Simulation summary

Within DFT (r2SCAN), cubic Ti6Ta2Co17Al7 in #225 is found to have a total magnetic moment of 12.00 μB/formula unit.